Simulation summary

With DFT (r2SCAN), we obtain for Zr4Ti3 (P63/m) an electric field gradient V$_{zz}$ at Ti of -0.55 ×10²¹ V/m², an EFG asymmetry (Ti) of 0.90, a magnitude of the Ti quadrupole coupling constant of 3.27 MHz and a highest Ti NQR frequency of 0.640 MHz.
Calculations on Sc$_{4}$Pt$_{3}$In (R$\bar{3}$m) with AM05 (remark: doubtful: it includes the strain energy of another functional's geometry) yield a formation energy from the elements of -0.98 eV per atom.
Calculations on Sc$_{3}$Zn$_{4}$Ga$_{2}$ (C2/m) with DFT (r2SCAN) yield a ħω_p of 4.09 eV, a square root of the mean-square Fermi velocity of 4.90 ×10⁵ m/s, a ρ$_{0}$ × λ of 15.2 ×10⁻¹⁶ Ω m², an ω$_{p}$,min of 3.56 eV, a largest principal plasma frequency of 4.63 eV and a ρλ product along the best axis of 12.4 ×10⁻¹⁶ Ω m².
With DFT (r2SCAN), we obtain for Ti$_{8}$Sn$_{2}$C$_{3}$N$_{3}$ (P$\bar{3}$m1) a volume-normalised absorption cross-section of a small spherical particle in water over 400–700 nm of 16 μm²/μm³ and a volume-normalised absorption cross-section of a small spherical particle in water over 700–1350 nm of 4.4 μm²/μm³.
With DFT (r2SCAN), we obtain for PbZnBP$_{2}$O$_{9}$ (P$\bar{1}$) an average QTAIM atomic volume of Pb of 21.6 Å^3, an average QTAIM atomic volume of Zn of 9.0 Å^3, an average QTAIM atomic volume of B of 1.1 Å^3, an average QTAIM atomic volume of P of 2.7 Å^3 and an average QTAIM atomic volume of O of 14.6 Å^3.
Calculations on CoIr6Pt (C2/m) with r²SCAN with spin–orbit coupling yield a spin contribution to the magnetization of 0.26 T.
With hybrid DFT (HSE06), we obtain for Cu$_{2}$BeSiTe$_{4}$ (I$\bar{4}$2m) a calculated lowest direct bandgap of 1.06 eV.
With DFT-LDA, we obtain for WRu$_{3}$O$_{8}$ (C2/m) (under 5 GPa pressure) an average volume per atom of 10.2 Å³/atom.
Calculations on BaFeRhP$_{2}$ (I$\bar{4}$m2) with MACE-MPA-0 (machine-learned potential) yield a formation energy from the elements of -0.86 eV per atom.
With r²SCAN with HSE06 band edges, we obtain for N on In's site in InAlN2 (I-42d) a zero-phonon transition energy for hole capture by the q = 0 defect of 1.54 eV, a Franck-Condon shift d$_{FC}$ for capture of a hole by a center of charge 0 of 0.47 eV, an avg. phonon energy (h⁺ capture at q = 0) of 67 meV, a crossing-point barrier for nonradiative multiphonon hole capture by the center in charge state 0 of 0.61 eV, a PL peak position for radiative hole capture by the 0 charge state of 1.07 eV and an emission FWHM at 300 K for hole capture in charge state 0 of 0.45 eV.
Calculations on C$_{14}$H$_{14}$N$_{2}$O$_{4}$Zn (P$\bar{1}$) with r²SCAN+rVV10 yield an electron band mass of 5.80 m0.
Calculations on AgNi5Te8 (F-43m) with DFT (r2SCAN) yield an interband contribution to ε$_{2}$ at 0.5 eV of 104, an interband contribution to ε$_{2}$ at 0.75 eV of 48, an interband contribution to ε$_{2}$ at 1 eV of 24, an interband contribution to ε$_{2}$ at 1.25 eV of 25, an interband contribution to ε$_{2}$ at 1.5 eV of 17 and an interband contribution to ε$_{2}$ at 2 eV of 13.
With DFT (r2SCAN), we obtain for Ag$_{3}$TaTe$_{4}$ (P$\bar{4}$3m) a theoretical density of 6.29 g/cm3, an energy above the lowest-energy combination of other phases of -51 meV/atom and an E$_{coh}$ per atom of 3.48 eV per atom.
With r²SCAN+U, we obtain for CsRb$_{2}$MnO$_{4}$ (I$\bar{4}$2m) a density-of-states mass of conduction electrons of 9.5 m0, an effective conduction band density of states (300 K) of 7.4e+20 cm⁻³, a separation between the lowest conduction band and the next one of the same spin of 0.00 eV, a hole effective mass of 14 m0, a DOS effective mass m*$_{DOS}$ (holes) of 16 m0 and an effective valence band density of states (300 K) of 1.6e+21 cm⁻³.
With r²SCAN+U, we obtain for the (010) surface of SrMn(SeO3)2 (P21/c) (ending in O over half a plane of Se, O and SrO) a magnetic moment within the atomic spheres of the uppermost Mn atoms of 4.11 μB.
With DFT (r2SCAN), we obtain for the Rb$_{2}$PtC$_{2}$(10$\bar{1}$0) surface (P$\bar{3}$m1) (outermost layer Rb, subsurface PtC$_{2}$) (remark: The ionisation energy lies outside the usual range, so it may be wrong) a surface energy per unit area of 0.25 J m-2.
With DFT (r2SCAN), we obtain for Y6CoPd2 (P21/c) a nearest-neighbour bond length d(Y–Co) of 2.61 angstrom and a nearest-neighbour bond length d(Y–Pd) of 2.85 angstrom.
With DFT-LDA, we obtain for AgZn$_{2}$AlS$_{4}$ (I$\bar{4}$2m) an elastic stiffness coefficient c$_{33}$ of 104.8 GPa, an elastic stiffness coefficient c$_{44}$ of 36.57 GPa, a Poisson's ratio (Voigt–Reuss–Hill average) of 0.351, an isotropic aggregate V$_{P}$ of 5.330 km s⁻¹, a transverse wave speed c$_{T}$ in a polycrystalline solid of 2.556 km s⁻¹ and a θ$_{D}$ from elastic constants of 317.0 K.
With r²SCAN+U, we obtain for Eu$_{2}$NiMnO$_{6}$ (P2$_{1}$/c) an E above hull of 0.0 meV/atom and a theoretical density of 7.66 g/cm3.
With r²SCAN+rVV10, we obtain for Tl2Cr2USe6 (C2/m) a ⟨q$_{Bader}$⟩(Tl) of 0.59 e, a ⟨q$_{Bader}$⟩(Cr) of 1.24 e, a ⟨q$_{Bader}$⟩(U) of 1.95 e and a ⟨q$_{Bader}$⟩(Se) of -0.94 e.
With DFT (PBEsol), we obtain for Sc2HfC2 (Immm) a formation energy from the elements of -0.62 eV per atom.
With hybrid DFT (HSE06), we obtain for V6Ga2C (I4/mmm) a calculated band gap of 0.00 eV.
With hybrid DFT (HSE06), we obtain for YIrGa$_{5}$ (P4/mmm) an elastic stiffness coefficient c$_{33}$ of 177.3 GPa, an elastic stiffness coefficient c$_{44}$ of 48.48 GPa, a Poisson's ratio (Voigt–Reuss–Hill average) of 0.267, an isotropic aggregate V$_{P}$ of 4.547 km s⁻¹, a transverse wave speed c$_{T}$ in a polycrystalline solid of 2.563 km s⁻¹ and a θ$_{D}$ from elastic constants of 322.8 K.
With DFT (r2SCAN), we obtain for Pd8Bi2S (Immm) a calculated band gap of 0.00 eV.